First-principles data

Compound; Space group; Functional; Result
Zr8Mo4CN3; No. 164; PET-OMAD-S (machine-learned potential); volume of the unit cell (16 atoms) 249.6 Å³
SrGeS3; No. 221; DFT (LDA); "unit cell volume 107.3 Å³; number of formula units Z 1"
Cs4BeBi2; No. 166; SG4; "conventional cell volume (hexagonal axes) 1068 Å³; number of atoms in the cell 21; volume per atom 50.86 Å³"
CrS; No. 194; DFT (LDA); "conventional cell volume 49.47 Å³; number of atoms in the cell 4"
AlBNP; P-6m2; PET-OMAD-S+D3(BJ) (machine-learned potential); conventional cell volume (4 atoms) 55.01 Å³
Mn5O8; C2/m; r²SCAN+rVV10; "unit cell volume 264.9 Å³; number of formula units Z 2; volume per atom 10.19 Å³"
ZrTi2AlB; P4/mmm; r²SCAN+SOC; unit cell volume (5 atoms) 84.26 Å³
Ca3Y2Sb4; Cmcm; DFT-r2SCAN; "unit cell volume (36 atoms) 1105 Å³; volume per atom 30.69 Å³"
CuGaOS; P3m1; DFT-PBEsol; volume of the conventional unit cell (4 atoms) 59.40 Å³
Sc4InN5; No. 139; PET-OMAD-S (machine-learned potential); volume of the conventional unit cell (20 atoms) 228.9 Å³
InAu2Sb; No. 166; PET-OMAD-S (machine-learned potential); "conventional cell volume (hexagonal axes) 265.0 Å³; number of formula units Z 3"
BaSr3Nb2Mo2O12; P222; DFT-r2SCAN; "unit cell volume 263.2 Å³; number of formula units Z 1"